Simulation summary

La3SnO (space group Pm-3m), -0.8% biaxial strain in the (001) plane by GGA-PBEsol → wavenumber of the lowest-lying optical phonon at the Brillouin zone centre (negative if imaginary) 97.10 1/cm
VCrNi8 (space group P4/m), +2.4% biaxial strain in the (001) plane, other dimensions held by SevenNet-0 (machine-learned potential) → wavenumber of the lowest-lying optical phonon at the Brillouin zone centre (negative if imaginary) 125.4 1/cm
Sn2ZnMnO6 (space group R3) by MACE-MPA-0 (machine-learned potential) → wavenumber of the lowest-lying optical phonon at the Brillouin zone centre (negative if imaginary) 103.4 1/cm
MgGe2S2Se (space group Immm) by GGA-PBEsol → wavenumber of the lowest-lying optical phonon at the Brillouin zone centre (negative if imaginary) -92.21 1/cm
AlIn3P2Sb2 (space group P3m1) by GGA-PBEsol → wavenumber of the lowest-lying optical phonon at the Brillouin zone centre (negative if imaginary) 24.81 1/cm
Sn4CuPd2 (space group R-3m), (10-10) in-plane biaxial strain of +1.6% by GGA-PBEsol → wavenumber of the lowest-lying optical phonon at the Brillouin zone centre (negative if imaginary) 51.77 1/cm
CuPtMg4 (space group I422) by GGA-PBEsol → wavenumber of the lowest-lying optical phonon at the Brillouin zone centre (negative if imaginary) 125.9 1/cm
GaCoRuTi (space group F-43m) by BEEF-vdW → wavenumber of the lowest-lying optical phonon at the Brillouin zone centre (negative if imaginary) 218.8 1/cm